First-principles data

compound & space group & method & remark & bulk elastic modulus [GPa] \\
\hline
URuSb$_2$ & P4/nmm, No. 129 & DFT-r2SCAN & - & 85 \\
NiAs-type titanium monoantimonide & - & DFT-r2SCAN & - & 95 \\
caesium hexahydroperoxostannate & P-3, No. 147 & r2SCAN+rVV10 & - & 30 \\
CaLaPd$_5$Ge$_2$ & P4/mmm, No. 123 & DFT-r2SCAN & - & 105 \\
BaMg$_2$AgAu$_4$ & R-3m, No. 166 & DFT-r2SCAN & - & 60 \\
LaCoSb & I4$_1$md, No. 109 & DFT-HSE06 & doubtful: it relaxed to a cell whose proportions differ from the given one's by over 8% & 90 \\
La$_3$Cu$_2$In$_9$ & Immm, No. 71 & DFT-r2SCAN & - & 63 \\
C$_4$H$_{14}$Al$_2$N$_2$O$_{10}$P$_2$ & P2$_1$/c, No. 14 & r2SCAN+rVV10 & - & 37 \\
Er$_3$Rh$_2$Ge$_3$ & Cmcm, No. 63 & DFT-r2SCAN & - & 116 \\
Sc5MgAg6 & Immm & DFT-r2SCAN & - & 84 \\
SrP4 & P21/c & DFT-PBEsol & - & 46 \\
VTiWSi6 & P2 & DFT-PBEsol & - & 191 \\